Computed values

Task: estimate the r2SCAN result for C15 TaCo2.
Answer: cell volume (Z = 8) 308.1 Å³